First-principles data

Ir6GaAl5 in Cmmm, #65 / r2SCAN meta-GGA / plasma energy 4.36 eV / root-mean-square Fermi velocity 7.11 ×10⁵ m/s / λ × ρ0 23.3 ×10⁻¹⁶ Ω m² / minimum plasma energy ħω_p 4.34 eV / maximum plasma frequency 4.39 eV / product of resistivity and electron mean free path along the most favourable axis 23.1 ×10⁻¹⁶ Ω m²
ScCo2B4 in Immm, #71 / r2SCAN meta-GGA / dNN(B–B) 1.75 Å / shortest Co–B distance 2.02 Å / shortest Sc–B distance 2.41 Å
Sb2S in P-3m1, #164 / r²SCAN+D4 / formation energy -0.11 eV atom⁻¹
NaLa2PaN4 in Fmm2, #42 / r2SCAN meta-GGA / distance to the convex hull 48 meV atom⁻¹ / E_coh per atom 5.74 eV atom⁻¹ / theoretical density 7.17 g/cm3 / formation energy E_f calculated with spin–orbit coupling (SOC) -1.445 eV atom⁻¹
Mg5Sn4Bi in P4/mmm / r2SCAN meta-GGA / ħω_p (intraband, unscreened) 8.88 eV / lowest bare plasma energy over all polarisations 6.27 eV / lowest plasmon energy ħω_pl 12.79 eV / −Re(ε)/Im(ε) at a wavelength of 633 nm 0.51 / solar absorptance of an opaque sample 19 % / daylight transmission at 10 nm thickness 22 %
C10H14FeN4O12 in P-1 / rVV10 (remark: without LO-TO splitting) / ω_max(Γ) 3498 cm^-1
β-gallia-type Ga2O3 (010)/Co (0001) interface / r²SCAN+rVV10 with HSE06 band edges / Schottky barrier Φn 1.11 eV
GaSb (100) [F-43m] on an InAs (100) [F-43m] substrate, lattice match 3 / r²SCAN+rVV10 with HSE06 band edges (remark: this method missed its lab check) / conduction band offset of GaSb with respect to InAs 0.90 eV; vs experiment: the interface of GaSb with InAs: conduction band offset = 0.88 eV (in size)
Mg30FeCrO32 in Pmmm, #47 / r²SCAN+U / distance to the convex hull 30 meV atom⁻¹ / theoretical density 3.73 g/cm3
ZrCl3 in C2/m, #12 / r²SCAN+rVV10 / valence band DOS mass 4.3 m0 / effective DOS Nv (T = 300 K) 2.2e+20 per cm³
C12H14Cl4CuF2N2 in P21/c, #14 / r²SCAN+rVV10 / hole effective mass along c 1.1 m0 / hole eff. mass (b direction) 1.2 m0
ZnIn2SnP4 in I-42m, O on P's site / r²SCAN with HSE06 band edges / FWHM at room temperature of the luminescence from hole capture by a centre of charge -1 0.28 eV
RbFeCl4 in Pnma, #62 / r²SCAN+U+rVV10 / formation energy -1.50 eV atom⁻¹
Y4Pd12Zn in Im-3m / r2SCAN meta-GGA (remark: metallic, and in good metals electrons carry most of the heat) / Pugh's ratio B/G 3.23 / longitudinal acoustic velocity 4.50 km/s / shear-wave speed cs 2.11 km/s / mean sound speed 2.37 km/s / TD 273 K / minimum lattice thermal conductivity κ_min 0.72 W/m·K
Zr4AlAs in P4/mcc / r2SCAN meta-GGA / formation energy -0.71 eV atom⁻¹
La3CuAg3 in Imm2, #44 / r2SCAN meta-GGA / logarithmic volume derivative of the magnetic moment 0.21 / B 50.5 GPa
B2CS in I-42d, #122 / r2SCAN meta-GGA / mean Bader effective charge QB of B 1.78 e / mean Bader effective charge QB of C -2.30 e / mean Bader effective charge QB of S -1.26 e
TbBiO3 in R3c, #161 / HSE06 hybrid DFT (remark: 4f moments left out) / net spin moment 0.00 μ_B/atom
SrHOBr in P63mc, #186 / MACE-MPA-0 (machine-learned potential) / Hill shear modulus 14.54 GPa / Young's modulus E in the Hill approximation 38.29 GPa / elastic stiffness constant C11 62.82 GPa / elastic stiffness constant C12 25.40 GPa / elastic stiffness constant C13 20.64 GPa / elastic stiffness constant C33 55.94 GPa
CsBiF4 in P4/mmm, #123 / HSE06 hybrid DFT / theoretical density 6.087 g/cm3 / avg. NN distance rNN 2.497 Å / lattice constant a 4.028 Å / unit cell dimension c 7.028 Å / average distance from the Cs site to its 8 nearest neighbors 2.990 Å
AgIrO4 in P-1, #2 / r2SCAN meta-GGA / mean Bader effective charge QB of Ag 1.10 e / mean Bader effective charge QB of Ir 2.25 e / mean Bader effective charge QB of O -0.84 e
Zn2Al3InO8 in R-3m, #166 / HSE06 hybrid DFT / calculated energy band gap 4.59 eV
Ca2Ta2O7 in C2/m, #12, F(O), on the 8j site with fractional coordinates 0.23, 0.16, 0.21 / r²SCAN with HSE06 band edges / FWHM at room temperature of the luminescence from hole capture by a centre of charge 0 0.75 eV
RbBaFe2Cl8 in C2/m, #12 / r²SCAN+U+rVV10 / mean atomic volume 30.2 Å3/atom